Q: What does BEEF-vdW give for Ga2 N2 Nb1 Zr3 (P3m1)?
A: The density of states within about 0.2 eV of the Fermi level is 0.486 states/eV per atom.

Task: estimate the r²SCAN result for As1 Hg3 O5 (P2_1/c).
Answer: electron density of states mass 1.4 m_e, effective density of conduction states at 300 K 4.2e+19 per cm³, distance to the next conduction band 0.00 eV, hole mass 5.5 m_e, hole density of states mass 10 m_e and effective density of valence states at 300 K 8e+20 per cm³

Task: estimate the PBEsol+DMFT result for Co2Ga2Se5 (P-3m1).
Answer: largest lasting moment of a d shell in the paramagnet 0.944 μB, largest instantaneous moment of a d shell 1.592 μB and mass enhancement of the quasiparticles 3.430

Q: What does r2SCAN+rVV10 with HSE06 band edges give for Fm-3m RbCl(100) on R-3m MgCN2(01-12)?
A: The valence offset (film less substrate) is -1.76 eV and the conduction offset (film less substrate) is -0.490 eV.

Task: estimate the r2SCAN+rVV10 result for Br12 La7 Sb1 (R-3).
Answer: volume 35 Å³/atom

Task: estimate the r²SCAN result for Co1 Ga1 Nb1 Ni1 (F-43m).
Answer: interband ε2 (0.5 eV) 42, interband ε2 (0.75 eV) 61, interband ε2 (1 eV) 51, interband ε2 (1.25 eV) 28, interband ε2 (1.5 eV) 19 and interband ε2 (2 eV) 17

Q: What does r²SCAN give for Nb2 Ni1 Pt9 (P4/mmm)?
A: The mean Bader basin volume (Nb) is 11.4 Å³, the mean Bader basin volume (Ni) is 10.6 Å³ and the mean Bader basin volume (Pt) is 16.6 Å³.

Task: estimate the r2SCAN+rVV10 result for C18H34CoN4O14 (P-1).
Answer: mean spins with what they induce (Co) 3 μB

Q: What does r²SCAN give for the Ge 3d core level of hexagonal GST-124 (R-3m) (reference: germanium, in space group 227)?
A: The binding energy from the valence band top is 29.84 eV, the binding energy shift is 0.48 eV, the initial state part of the shift is 0.58 eV and the screening part of the shift is -0.10 eV.

Q: What does r²SCAN give for Co1 Pd1 (Cmcm)?
A: The log moment slope with log volume is 0.23 and the hydrostatic bulk modulus is 191 GPa.

Q: What does PBEsol give for F6 Mg1 Zn2 (P-31m)?
A: The lowest optical phonon at the zone centre (negative if imaginary) is 80.05 cm⁻¹, the mean electronic relative permittivity is 2.408, the long-wavelength refractive index (mean over directions) is 1.552 and the birefringence (extraordinary less ordinary index) is -0.049.

Q: What does r2SCAN+rVV10 give for Sb1 Se6 Tl5 (C2/m)?
A: The resistivity times mean free path along worst axis is 103 ×10⁻¹⁶ Ω m².

Q: What does r2SCAN+D3(BJ) give for Ga2 Hg2 S3 Se1 (R3m)?
A: The formation energy is -0.3 eV/atom.

Task: estimate the r²SCAN result for MnCo2Al3 (P4/mmm).
Answer: states at the Fermi level 0.30 per eV per atom

Q: What does r2SCAN+rVV10 with HSE06 band edges give for Sm_Hg in Be1 Hg1 Te2 (I-42d) (remark: further charges may be stable; 4f levels left out)?
A: The transition level above valence band (+1/-1) is 1.23 eV and the transition level below conduction band (+1/-1) is 0.68 eV.

Task: estimate the B3LYP result for RbTi2(PO4)3 (R-3c).
Answer: calculated least direct gap 4.61 eV

Task: estimate the r2SCAN+rVV10 result for Al2 Ge2 Se1 Te1(11-20) surface (R3m).
Answer: surface energy 0.9 J/m2

Q: What does HSE06 give for Ca1 Cu3 Te4 (P-43m)?
A: The density of states within about 0.2 eV of the Fermi level is 0.594 states/eV per atom.

Q: What does HSE06 + SOC give for a MgTe0.25Se0.75/zinc telluride heterostructure grown on ZnTe(001)?
A: The electron barrier from the first layer into the second is 0.256 eV, the hole barrier from the first layer into the second is -1.195 eV, the calculated first layer's gap is 2.929 eV and the calculated second layer's gap is 1.989 eV.

Task: estimate the HSE06 result for KRbMg3GeP4 (P2) (-2.4% uniaxial strain along [001]) (remark: without LO-TO splitting).
Answer: highest zone-center phonon 381 cm-1

Q: What does r²SCAN give for Nb1 Ta5 (Cmmm)?
A: The elastic constant (C11) is 275 GPa, the elastic constant (C12) is 160 GPa, the elastic constant (C13) is 162 GPa, the elastic constant (C22) is 283 GPa, the elastic constant (C23) is 150 GPa and the elastic constant (C33) is 283 GPa.

Q: What does r2SCAN+rVV10 give for P63/mmc Mg(0001) on I4/mmm Pt2Si(112), fit 4?
A: The work of separation is 2.79 J/m², the shortest distance across is 2.63 Å and the contact potential is -1.49 eV.

Task: estimate the r²SCAN result for Ni3 Si4 (R-3m).
Answer: volume 13 Å³/atom

Q: What does r2SCAN+U+rVV10 give for B2 Mn1 O6 Sn2 (C2/m) (at a temperature of 300 K)?
A: The median speed (heat carriers along the worst direction) is 1.2 km/s and the median lifetime (heat carriers along the worst direction) is 19 ps.

Q: What does PBEsol give for Al_Mo in WC-type molybdenum monocarbide (1 out of 18)?
A: The substitution energy is 2.9 eV.

Q: What does r2SCAN+rVV10 give for amorphous C62B38 (mass density 3.042 g cm⁻³) (remark: a learned potential made the glass; the glass is under strong stress)?
A: The harmonic heat capacity (500 K) is 1.38 J/(g K) and the harmonic heat capacity (600 K) is 1.56 J/(g K).

Q: What does r²SCAN give for CsIrF6 (R-3m) (+1.5% uniaxial strain along [0001], other dimensions held) (remark: doubtful: the average over energy may be far from the value at the Fermi level itself, and can even change the other way)?
A: The density of states within about 0.2 eV of the Fermi level is 0.983 states/eV per atom.

Task: estimate the r²SCAN result for Ag5Au5Al2 (C2/m).
Answer: resistivity times mean free path along worst axis 13.4 ×10⁻¹⁶ Ω m²

Task: estimate the r²SCAN result for Cd1 O3 Sr2 (Immm).
Answer: calculated band gap 2.4 eV

Q: What does r2SCAN+U give for Cd2 Mn1 O4 (Pbam) (remark: the magnetic order is undecided)?
A: The largest atomic moment is 2.72 μB, the magnetisation is 0.44 T and the lead of parallel spins over the best other order is 0.0 meV per magnetic atom.

Q: What does vdW-DF-C09 give for Br2 Ca1 Cd1 O2 Pb1 (Cm) (remark: doubtful)?
A: The hole mass (harmonic mean over directions) is 0.811 m_e.

Task: estimate the r²SCAN result for B7 Ru1 Y3 (Cmcm).
Answer: bulk modulus 177 GPa